Simulation summary

| formula | space group | theory | theoretical band gap [eV] |
|---|---|---|---|
| triclinic Ca$_{2}$La$_{2}$MgTi$_{3}$O$_{12}$ | P1 | HSE | 3.8 |